{"formula": "In2Ga2AsSb3", "sg": "Pmm2", "xc": "r²SCAN+D3(BJ)-ATM", "unit cell volume [Å³]": 239.3, "number of formula units Z": 1}